First-principles data

compound & functional & correction by AFQMC to the volume [%] \\
\hline
cubic CsK$_{2}$Sb & AFQMC on the volume (against r²SCAN+rVV10) & -0.1 \\